{"formula": "MoW₃", "sg": "Pm3̄n, #223", "xc": "PBEsol+DMFT", "Sommerfeld coefficient [mJ/(mol K²)]": 3.636}
{"formula": "IrTiSc", "sg": "P6̄2m, #189", "xc": "PBEsol+DMFT", "Sommerfeld coefficient [mJ/(mol K²)]": 10.617}
{"formula": "Ni₂Ti₂GeSi", "sg": "P4mm, #99", "xc": "PBEsol+DMFT", "Sommerfeld coefficient [mJ/(mol K²)]": 10.242}
{"formula": "titanium monoarsenide (TiAs)", "sg": "P2₁3, #198", "xc": "PBEsol+DMFT", "Sommerfeld coefficient [mJ/(mol K²)]": 3.078}
{"formula": "Co₂ZrCa", "sg": "P4/mmm, #123", "xc": "PBEsol+DMFT", "Sommerfeld coefficient [mJ/(mol K²)]": 13.472}
{"formula": "CoRh2Au", "sg": "I-4m2", "xc": "PBEsol+DMFT", "Sommerfeld coefficient [mJ/(mol K²)]": 47.44}
{"formula": "GaCr₂", "sg": "I4/mmm, #139", "xc": "PBEsol+DMFT", "Sommerfeld coefficient [mJ/(mol K²)]": 9.156}
{"formula": "NiCoB₂", "sg": "Amm2, #38", "xc": "PBEsol+DMFT", "Sommerfeld coefficient [mJ/(mol K²)]": 6.176}
{"formula": "Mo4GaC2P", "sg": "P-6m2", "xc": "PBEsol+DMFT", "Sommerfeld coefficient [mJ/(mol K²)]": 12.424}
{"formula": "Co₂LuGe₂", "sg": "I4/mmm, #139", "xc": "PBEsol+DMFT", "Sommerfeld coefficient [mJ/(mol K²)]": 9.040}
{"formula": "VW₂MoSe₅Te₃", "sg": "Pm, #6", "xc": "PBEsol+DMFT", "Sommerfeld coefficient [mJ/(mol K²)]": 10.69}
{"formula": "Zn2VSe2S2", "sg": "C2", "case": "1 + 1 superlattice", "xc": "PBEsol+DMFT", "Sommerfeld coefficient [mJ/(mol K²)]": 26.439}